DFT results

With r2SCAN+rVV10, we obtain for monoclinic C6H6Cl3N3O2 in P21/c an energy above hull of 223 meV/atom, a cohesive energy of 4.55 eV/atom and a density of 1.81 g/cm³.
Calculations on cubic ScMg3O4(100) surface in Pm-3m with r²SCAN yield an adsorption energy of Cl by r2SCAN of -2.99 eV.
Calculations on cubic Ti4Ni3SrO12 in Im-3 with r2SCAN+U yield a mean Bader charge (Sr) of 1.59 e, a mean Bader charge (Ni) of 1.35 e, a mean Bader charge (Ti) of 2.39 e and a mean Bader charge (O) of -1.27 e.
Calculations on triplite-type Cd2PO4F with r²SCAN yield a nearest neighbours (P–O) of 1.54 Å, a nearest neighbours (Cd–O) of 2.22 Å and a nearest neighbours (Cd–F) of 2.28 Å.
Calculations on tetragonal ordered Ga0.2Al0.8P in I-4m2 with mBJ yield a hole mass (harmonic mean over directions) of 0.395 m_e.
With r2SCAN+rVV10 shifted to the HSE06 gap, we obtain for triclinic C17H11N5O2 in P-1 a refractive index at 589 nm (at 10° from a) of 1.59, a refractive index at 589 nm (at 36° from c) of 2.09 and a refractive index at 589 nm (at 50° from b) of 3.57.
Calculations on the Mo–In2AsP(110) interface with r²SCAN yield an interface energy of 0.839 J/m².
With r2SCAN+rVV10, we obtain for RbSmS2(0001) on top of TaVO5(010) a work of separation of 0.53 J/m², a shortest distance across of 2.82 Å and an interface dipole of -4.50 eV.
Calculations on tetragonal AlCdRuTcSc4 in P4/mmm with r²SCAN yield a shear modulus of 46 GPa and a Young's modulus of 121 GPa.
Calculations on holes in CaAlH5 in P21/c with HSE06 + spin-orbit coupling yield a highest power factor over relaxation time (300 K) of 6.3 ×10¹⁰ W/(m K² s), a highest power factor over relaxation time (600 K) of 17 ×10¹⁰ W/(m K² s) and a highest power factor over relaxation time (900 K) of 25 ×10¹⁰ W/(m K² s).
With PBEsol, we obtain for ramsdellite TiO2 in Pnma (+2.4% biaxial strain in the (100) plane, other dimensions held) a lowest optical phonon at the zone centre (negative if imaginary) of 37.91 cm⁻¹, a mean electronic relative permittivity of 6.262 and a long-wavelength refractive index (mean over directions) of 2.502. As measured, unstrained TiO2 (phase not stated) has a refractive index of 2.71. As measured, unstrained TiO2 (rutile, P42/mnm) has an electronic permittivity of 7.37 (weighted mean over directions).
Calculations on ZnTe(110) on InGaAs2(112) [zincblende (110)], lattice match 2 with r2SCAN+rVV10 with HSE06 band edges (remark: not checked against measurements) yield a valence offset (film less substrate) of -0.26 eV and a conduction offset (film less substrate) of 1.21 eV.
Calculations on hexagonal SnMgSr in P-62m with r²SCAN yield a reflectance (450 nm) of 56 %, a reflectance (550 nm) of 58 %, a reflectance (633 nm) of 61 % and a reflectance (650 nm) of 61 %.
Calculations on orthorhombic Al2BaSi2 in Pnma with r2SCAN + spin-orbit coupling (remark: The undoped crystal's own electrons and holes change the coefficient by 10 μV/K or more up to 10²⁰ per cm³ at 300 K, up to 10²⁰ at 600 K and up to 10²¹ at 900 K, and the second set's often at heavier doping and lower temperature too. Those values, of which some even have their sign reversed, hang on the overlap, and on giving electrons and holes the same relaxation time. r2SCAN can close a real gap. HSE06 gives these bands no gap) yield a undoped Seebeck coefficient (300 K) of 4 μV/K, a undoped Seebeck coefficient (600 K) of -9 μV/K and a undoped Seebeck coefficient (900 K) of -14 μV/K.
With r2SCAN+rVV10 with HSE06 band edges, we obtain for P63/mmc ScTe(10-10) on I4/mcm TlSe(100) (remark: this method failed a lab check: a barrier's change between two metals on one substrate) an electron barrier of 0.258 eV and a hole barrier of 0.264 eV.
Calculations on orthorhombic CuK2Cl3F in Amm2 with r2SCAN+rVV10 yield a volume of 24 Å³/atom.
Calculations on cubic GaRhCoFe in F-43m with r²SCAN yield a reflectance (450 nm) of 51 %, a reflectance (550 nm) of 60 %, a reflectance (633 nm) of 61 % and a reflectance (650 nm) of 58 %.
With PBEsol, we obtain for rhombohedral InSc2S in R-3m an elastic Debye temperature of 372.7 K.
Calculations on cubic Mn6Mg4KO15 in Im-3m with r²SCAN yield a mean spins with what they induce (Mn) of 3.49 μB.
Calculations on monoclinic HfCoLa2O6 in P21/c with r2SCAN+U yield a calculated band gap of 3.5 eV.
With rigid-ion Morse (force field), we obtain for monoclinic ordered Ba0.2Sr0.8O(010) surface in C2/m (7.3 Å slab) a surface energy of 1.0 J/m2.
Calculations on trigonal Zr2CN in P3m1 with HISS yield a volume of 12 Å³/atom.
Calculations on tetragonal Ga2ZnNiY in I-4m2 with r²SCAN yield an energy of formation of -0.5 eV/atom.
Calculations on monoclinic HgAg4Ge2S7 in Cc with r²SCAN (remark: signs depend on the cell's orientation) yield a Pockels coefficient (r33) of 12.2 pm/V, a Pockels coefficient (r21) of 4.56 pm/V, a Pockels coefficient (r62) of 3.93 pm/V, a Pockels coefficient (r51) of -3.20 pm/V, a Pockels coefficient (r13) of -2.75 pm/V and a Pockels coefficient (r23) of 1.98 pm/V.